First-principles data

CsMgH3 in #166 / r2SCAN (remark: without LO-TO splitting) / maximum zone-center phonon frequency (no LO-TO splitting): 1219 cm^-1